HoB4 (P4/mbm, no. 127) was studied in r2SCAN, where its reflectance dip wavelength equals 520 nm and its dip reflectance equals 29 %.

Within r2SCAN+rVV10, GaSiTe3 (C2/m, no. 12) is found to have an n-type DOS effective mass of 0.85 m₀, a NC (300 K) of 2e+19 cm⁻³, an energy separation to the next conduction band of 0.44 eV, a hole effective mass mp* of 0.70 m₀, a hole density-of-states effective mass of 2.7 m₀ and an effective DOS Nv (T = 300 K) of 1.1e+20 cm⁻³.

Within r2SCAN, a Rb2PdC2(21-30) slab (P-3m1, no. 164) (Rb termination above PdC2) is found to have a change in distance of the outermost Rb atoms from the slab midplane on relaxation of -0.04 Å.

Within r2SCAN, Ba3CaTiWO9 (P6_3mc, no. 186) is found to have an E_above_hull of 20 meV/atom, an E_coh per atom of 6.26 eV per atom, a density of 6.12 g cm⁻³ and a SOC-corrected formation energy of -3.161 eV per atom.